{"compound": "WRe", "space_group": "Cmmm", "method": "MACE-MPA-0 (machine-learned potential)", "unit cell volume (Z = 2) [Å³]": 61.58}
{"compound": "Ni2Te3O8", "space_group": "C2/c", "method": "r2SCAN+U", "unit cell volume [Å³]": 740.0, "number of atoms in the cell": 52}
{"compound": "zinc indium telluride Zn5In2Te8", "space_group": "I-4m2", "method": "r2SCAN+rVV10", "unit cell volume (30 atoms) [Å³]": 918.3}
{"compound": "Mg-La-Pt-Zn compound MgLaPt2Zn2", "space_group": "P-3m1", "method": "DFT (r2SCAN)", "unit cell volume (Z = 1) [Å³]": 115.4}
{"compound": "MnP-type PdSi", "method": "PET-MAD-S 1.6 (machine-learned potential)", "unit cell volume (8 atoms) [Å³]": 117.9}
{"compound": "titanium hafnium niobium carbide TiHfNbC3", "space_group": "Imm2", "method": "DFT (r2SCAN)", "unit cell volume [Å³]": 135.6, "number of atoms in the cell": 12}
{"compound": "molybdenum tungsten boride MoWB", "space_group": "P4/mbm", "method": "DFT-PBEsol", "unit cell volume (Z = 4) [Å³]": 144.4}
{"compound": "BaSrTl4Te4", "space_group": "P2/m", "method": "r2SCAN+rVV10", "unit cell volume [Å³]": 370.8, "number of formula units Z": 1, "volume per atom [Å³]": 37.08}